First-principles data

GGA-PBEsol gives Ta4IrCo in #124 a cell volume (12 atoms) of 193.2 Å³ and a volume per atom of 16.10 Å³. GGA-PBEsol predicts that t-LaNbO4 has a cell volume (Z = 4) of 331.7 Å³. r²SCAN gives Ga2AlAs3 in P3m1 a cell volume of 273.6 Å³ and a number of atoms in the cell of 12. r²SCAN predicts that InZr3N5 in #194 has a cell volume (Z = 2) of 223.9 Å³ and a volume per atom of 12.44 Å³.